Computed values

## Li2 Na1 Sb1 [I-4m2, No. 119]
r2SCAN results
net magnetisation: 0.00 μB per formula unit

## Al2 Be2 F13 Li3 [P312, No. 149]
r2SCAN results
total magnetic moment: 0.00 μB per formula unit

## Fe2TiO5 [P-1]
r²SCAN+U results
net magnetic moment: 0.00 μB per formula unit

## MgTi2B6 [R-3m]
PBE results
total spin moment: 0.00 μB/formula unit